amorphous Al2O3/largely disordered Mg3W interface, interfacial oxygen 2 nm⁻² / r²SCAN (remark: a learned potential made the glass; this method failed its lab check) / effective workfunction Φ_eff: 3.513 eV
largely disordered Sr3Mo on amorphous ZrO2 with 2 O/nm² between them / r²SCAN (remark: a learned potential made the glass; this method failed its lab check) / effective workfunction Φ_eff: 3.431 eV
Ir3W on amorphous HfO2 / r²SCAN (remark: a learned potential made the glass; this method failed a lab check: effective work function on HfO₂) / effective workfunction Φ_eff: 4.69 eV